Compound, Symmetry, Method, Plasma frequency [eV], Rms Fermi velocity [×10⁵ m/s], Resistivity times mean free path [×10⁻¹⁶ Ω m²], Lowest plasma frequency [eV], Highest plasma frequency [eV], Resistivity times mean free path along best axis [×10⁻¹⁶ Ω m²]
Ca2Cu4ZnGa3, P-4m2, r2SCAN, 5.88, 7.19, 10.8, 5.37, 6.13, 9.69
tetragonal Ti₂RuIr, P4/mmm, r2SCAN, 4.85, 4.38, 9.58, 4.07, 5.20, 8.16